Formula	Symmetry	Method	Result
Nb3PdAg	No. 107	r²SCAN	Vzz at the Pd nucleus -5.20 ×10²¹ V/m²; EFG asymmetry parameter η at the Pd site 0.00; magnitude of the Pd quadrupole coupling constant 82.9 MHz; highest Pd NQR frequency 24.9 MHz; Vzz at the Ag nucleus -3.13 ×10²¹ V/m²; EFG asymmetry parameter η at the Ag site 0.00
Sc3Ag3Sb4	No. 220	r²SCAN	Vzz at the Sc nucleus 0.28 ×10²¹ V/m²; EFG asymmetry parameter η at the Sc site 0.00; magnitude of the Sc quadrupole coupling constant 1.50 MHz; highest Sc NQR frequency 0.321 MHz; Vzz at the Ag nucleus -0.45 ×10²¹ V/m²; EFG asymmetry parameter η at the Ag site 0.00
Mn2Ru	No. 227	r²SCAN	Vzz at the Mn nucleus -0.90 ×10²¹ V/m²; EFG asymmetry parameter η at the Mn site 0.84; magnitude of the Mn quadrupole coupling constant 7.15 MHz; highest Mn NQR frequency 1.94 MHz; Vzz at the Ru nucleus -1.45 ×10²¹ V/m²; EFG asymmetry parameter η at the Ru site 0.48
Co2P3O10	No. 11	r2SCAN+U	Vzz at the Co nucleus -10.6 ×10²¹ V/m²; EFG asymmetry parameter η at the Co site 0.41; magnitude of the Co quadrupole coupling constant 107 MHz; highest Co NQR frequency 22.6 MHz
Co2NiInC	No. 123	r²SCAN	Vzz at the Co nucleus -2.19 ×10²¹ V/m²; EFG asymmetry parameter η at the Co site 0.50; magnitude of the Co quadrupole coupling constant 22.2 MHz; highest Co NQR frequency 4.64 MHz; Vzz at the Ni nucleus 1.62 ×10²¹ V/m²; EFG asymmetry parameter η at the Ni site 0.00
UFe3B2	No. 191	r²SCAN	Vzz at the Fe nucleus 3.66 ×10²¹ V/m²; EFG asymmetry parameter η at the Fe site 0.71; Vzz at the B nucleus -0.39 ×10²¹ V/m²; EFG asymmetry parameter η at the B site 0.00; magnitude of the B quadrupole coupling constant 0.378 MHz; highest B NQR frequency 0.189 MHz
Y2PdGa	No. 123	r²SCAN	Vzz at the Ga nucleus -2.43 ×10²¹ V/m²; EFG asymmetry parameter η at the Ga site 0.00; magnitude of the Ga quadrupole coupling constant 10.0 MHz; highest Ga NQR frequency 5.02 MHz
CsRbHg2Cl6	C2/c	r2SCAN+rVV10	Vzz at the Cs nucleus 7.63 ×10²¹ V/m²; EFG asymmetry parameter η at the Cs site 0.85; magnitude of the Cs quadrupole coupling constant 0.633 MHz; highest Cs NQR frequency 0.125 MHz; EFG asymmetry parameter η at the Rb site 1